DFT results

* hcp technetium [No. 194]: WC average DOS within approximately ±0.2 eV of the Fermi level 0.973 states/eV per atom, average vF 5.181 10⁵ m/s, Drude ħω_p (rms average over x, y and z) 8.331 eV, ab-plane unscreened plasma frequency 7.736 eV, Drude plasma frequency for light polarized along c 9.410 eV, product of resistivity and electron mean free path, averaged over directions 4.784 10⁻¹⁶ Ω m²
* AlIn3N4 [Cm]: DFT (PBEsol) modulus of rigidity (Hill average) 64.27 GPa, Hill Young's modulus EH 168.5 GPa, highest phonon frequency at q = 0 for the cell used in the calculation 631.4 cm^-1, mixing enthalpy with respect to P63mc InN and P63mc AlN 61.63 meV per atom, VRH Poisson's ratio 0.310, HV (empirical estimate) 9.705 GPa